tetragonal NpTe2 (space group P4/nmm) by r2SCAN+rVV10 → total spin moment 3.98 μB/formula unit
KTiF2BrCl (space group I4/mmm) by MS-PBEl (remark: another spin order may be lower) → magnetic moment 1.00 μB per formula unit
monoclinic Mn3CN (space group C2/m) by r²SCAN → net magnetic moment 0.00 μB per formula unit
tetragonal CuPtO2 (space group I4_122) by r2SCAN+U → total spin moment per formula unit 0.00 μB
tetragonal Gd5Pd2Sb (space group I4/mcm) by r²SCAN → total spin moment 39.47 μB/formula unit
monoclinic Sc2Mn3Si (space group C2) by r²SCAN → magnetic moment 0.00 μB/formula unit
rhombohedral Ti2CN (space group R-3m) by r²SCAN → total magnetic moment 0.00 μB per formula unit
rhombohedral Ru7Co (space group R-3m) by AM05 (remark: another spin order may be lower) → total magnetic moment 1.63 μB/formula unit
Zr2NbGa2 (space group P4/mbm) by r²SCAN → net moment per formula unit 0.00 μB
D019 Fe3Ge (space group P6_3/mmc) by r²SCAN → total magnetic moment 7.6 μB per formula unit
Cu4Bi2O (space group Amm2) by r2SCAN+rVV10 → total spin moment per formula unit 0.00 μB
rocksalt MnO (space group Fm-3m) by r2SCAN+U+rVV10 → total magnetization per formula unit 0.00 μB